Simulation summary

Task: estimate the PW91 result for ordered CdS<sub>0.5</sub>Se<sub>0.5</sub> (C2/m, #12).
Answer: cell volume 352.3 Å³ and number of atoms in the cell 16

Task: estimate the DFT-PBEsol result for SrHgTl<sub>2</sub> (P4/mmm, #123).
Answer: cell volume 112.3 Å³ and number of atoms in the cell 4

Q: What does vdW-DF2 give for La3Hf2ScGa6 (Cmmm)?
A: The cell volume is 579.4 Å³ and the number of formula units Z is 2.

Task: estimate the DFT-PBEsol result for BaScLiSSe<sub>2</sub> (Cmcm, #63).
Answer: cell volume (Z = 4) 545.3 Å³ and volume per atom 22.72 Å³